Pd(111) on MgF2(110) (rutile structure) was studied in r2SCAN+rVV10 (remark: this method failed a lab check: a work of adhesion's change between two substrates), where its interface separation energy equals 0.60 J m-2, its effective work of adhesion min(W_sep, 2γ_metal) equals 0.60 J m-2 and its contact angle equals 133 °.

Mn3PdO8 (R-3m) (at 300 K) was studied in r2SCAN+U+rVV10, where its frequency at 50% cumulative lattice thermal conductivity equals 110 cm^-1 and its frequency at 90% cumulative lattice thermal conductivity equals 231 cm^-1.

barium strontium technetium oxide (BaSr2Tc2O7) (I4/mmm) was studied in r2SCAN, where its net magnetic moment μ equals 0.0 μB per atom.

Within r2SCAN shifted to the HSE06 gap, rhodium trifluoride (R-3c) is found to have a n(0) of 2.07, an electronic part of the relative permittivity (εel) of 4.29, a real refractive index (589 nm) of 2.20, a zero-frequency electronic birefringence Δn(0) of 0.059, a birefringence (λ = 589 nm) of 0.076 and a νd of 10.

Within r2SCAN, ZrCu2TeSe2 (C2/m) is found to have an average electron effective mass of 0.83 m_0.

GaHfCl5 (C2/c) was studied in r2SCAN+rVV10, where its average electron effective mass equals 1.40 m_0.

Within r2SCAN+U+rVV10, manganese iron iodide (Mn2FeI6) (C2/m) is found to have a cell volume per atom of 33 Å³ per atom.

Ba6Ge2ON (Fm-3m) was studied in r2SCAN+rVV10, where its real part of the dielectric function at 633 nm equals 7.6 and its imaginary part of the dielectric constant at a wavelength of 633 nm equals 7.1.

Within HSE06, MgIrCuGa (F-43m) (remark: without LO-TO splitting) is found to have a highest Γ-point phonon frequency of 312 cm^-1.

Br at the Se position in cesium gallium selenide (CsGaSe3) (P2_1/c) (4e position (0.5, 0.67, 0.69), grown under conditions most conducive to this defect) was studied in r2SCAN+rVV10 with HSE06 band edges (remark: further charges may be stable), where its E_form (EF at midgap) equals 1.11 eV.

I4_1/amd TiO2 (112) with a Pm-3n Nb3Sn (100) overlayer was studied in r2SCAN+rVV10 (remark: this method failed a lab check: work of separation), where its work of separation per unit area equals 2.53 J m-2.

Within PBEsol, Ga3AlAsSb3 (P3m1) (-3% uniaxial strain along [11-20], other dimensions held) (remark: without LO-TO splitting) is found to have a highest Γ-point phonon frequency of 336 cm^-1.

Within r2SCAN+rVV10, PoI2Br6 (C2/c) is found to have an enthalpy of formation of -0.3 eV/atom.

manganese iron boride (MnFeB2) (Amm2) was studied in r2SCAN+DMFT at 600 K with a fixed double counting, where its spectral weight on magnetic ions normalised to the total at the poorer edge of the DMFT energy gap, assigned 0 if there is no gap or a broad band sets it equals 0.00 %.

C10H8N6 (P2_1) (at a pressure of 1 GPa) was studied in r2SCAN+D3(BJ), where its average electron effective mass equals 5.29 m_0.

Within HSE06, Ba2FeTaO6 (P4/mmm) (remark: not the ground state) is found to have a maximum atom-resolved spin moment of 4.238 μ_B.

P-4m2 AlGaAs2(100) [zincblende (110)] on F-43m SiGe(110) was studied in r2SCAN+rVV10, where its work of separation per unit interface area equals 2.40 J m-2, its closest atomic contact across the interface equals 2.38 Å and its interfacial dipole shift equals -0.45 eV.

Within r2SCAN, ScAm(BO3)2 (R-3) is found to have a number of electrons in occupied 2p states per B atom of 1.0, a barycentre of the filled part of the B 2p band referenced to the valence band edge Ev of -6.17 eV, a number of electrons in occupied 2p states per O atom of 4.9 and a barycentre of the filled part of the O 2p band referenced to the valence band edge Ev of -4.48 eV.

Within r2SCAN, Y3RuAu2 (P4/mmm) is found to have a cell volume per atom of 22 Å³ per atom.

Within r2SCAN, nickel vanadium selenide (Ni3VSe4) (P-43m) is found to have an incompressibility of 43 GPa.

holmium platinum germanide (HoPtGe) (Pnma) was studied in r2SCAN, where its plasma frequency equals 4.05 eV, its rms Fermi velocity ⟨v_F²⟩^(1/2) equals 5.60 ×10⁵ m/s, its bulk resistivity × electron mean free path equals 17.7 ×10⁻¹⁶ Ω m², its minimum plasma frequency equals 3.46 eV, its ħω_p (max) equals 4.94 eV and its product of resistivity and electron mean free path along the most favourable axis equals 11.8 ×10⁻¹⁶ Ω m².

Within r2SCAN + SOC, holes in terbium oxysulfide (P-3m1) is found to have a largest ratio of power factor to scattering time at room temperature of 11 ×10¹⁰ W/(m K² s), a largest ratio of power factor to scattering time at 600 K of 27 ×10¹⁰ W/(m K² s) and a largest ratio of power factor to scattering time at 900 K of 42 ×10¹⁰ W/(m K² s).

rubidium thallium magnesium fluoride (Rb2TlMgF5) (Immm) was studied in r2SCAN, where its enthalpy of formation equals -3.0 eV/atom.

Within r2SCAN shifted to the HSE06 gap, cesium strontium osmium oxide (CsSr2OsO5) (Immm) is found to have a n(0) of 2.17, an electronic part of the relative permittivity (εel) of 4.72, a real refractive index (589 nm) of 2.36, a zero-frequency electronic birefringence Δn(0) of 0.294, a birefringence (λ = 589 nm) of 0.578 and a threshold energy for direct absorption of 1 per micrometer of 2.67 eV.